Computed values

compound; symmetry; case; functional; remark; result
SrYScTe4; P2/m; hole carriers; r2SCAN+SOC; The undoped crystal's own electrons and holes change the coefficient by 10 μV/K or more up to 10¹⁸ per cm³ at 600 K and up to 10¹⁹ at 900 K, and the second set's often at heavier doping and lower temperature too. Those values hang on the gap, and on giving electrons and holes the same relaxation time. r2SCAN usually makes a gap too narrow. HSE06 gives these bands a gap of 0.73 eV; "thermopower S with 1e+18 carriers/cm³ at 600 K 264 uV/K; thermopower S with 1e+19 carriers/cm³ at 600 K 268 uV/K; thermopower S with 1e+20 carriers/cm³ at 600 K 123 uV/K; thermopower S with 1e+21 carriers/cm³ at 600 K 42 uV/K"
Ca2VN3; C2/c; hole carriers; HSE06+SOC; -; "thermopower S with 1e+18 carriers/cm³ at 300 K 625 uV/K; thermopower S with 1e+19 carriers/cm³ at 300 K 428 uV/K; thermopower S with 1e+20 carriers/cm³ at 300 K 244 uV/K; thermopower S with 1e+21 carriers/cm³ at 300 K 96 uV/K"
AgTaSi2O7; P4bm; -; r²SCAN; -; magnetization M 0.00 Bohr magnetons per atom
CaZn2P2; P-3m1; -; r²SCAN; -; "distance to the convex hull 0.0 meV atom⁻¹; cohesive energy Ec 3.21 eV per atom; volumetric mass density 4.07 g/cc"
Cd3BeS4; R-3m; -; PBEsol; -; average volume per atom 17.8 Å^3/atom
Rb6H4IBr; C2/m; -; r²SCAN; -; ⟨d⟩ from the Rb site to its 6 NNs 3.231 Å
La2Mg15Al2; R-3m; -; r²SCAN; -; average volume per atom 23.8 Å^3/atom
SrCaFeSnO6; F-43m; -; r2SCAN+U; -; "wavelength at the reflectance minimum 580 nm; dip reflectivity R_dip 5 %"
BaMgSe2; Cmcm; -; r2SCAN+rVV10; has imaginary modes; "wavenumber of the most imaginary phonon mode -34 cm^-1; highest lattice vibrational frequency 352 cm^-1; ωLO,max at Γ 352 cm^-1"
Nb3MoRu2; P4/mmm; -; r²SCAN; -; "reflectance at 589 nm 64.42 %; refractive index at 589 nm 4.434; extinction coefficient κ (λ = 589 nm) 4.508; refractive index at 193 nm 0.994; extinction coefficient κ (λ = 193 nm) 3.135"
TbPt4In; F-43m; -; r²SCAN; metallic, and in good metals electrons carry most of the heat; "Pugh's ratio B/G 3.01; vl 4.02 km/s; speed of sound (transverse waves) 1.93 km/s; average elastic wave velocity vm 2.17 km/s; Debye characteristic temperature 245 K; minimum lattice thermal conductivity 0.63 W m⁻¹ K⁻¹"
ZnGaAsS; R3m; oxygen at the arsenic position, at the allowed chemical potentials that minimize its formation energy; r2SCAN with HSE06 band edges; -; "formation energy (charge +1, Fermi level at VBM) 0.82 eV; formation energy (charge 0, Fermi level at VBM) 2.52 eV; formation energy (charge -1, Fermi level at VBM) 3.53 eV; formation energy (charge -2, Fermi level at VBM) 5.89 eV; formation energy (charge -3, Fermi level at VBM) 7.57 eV"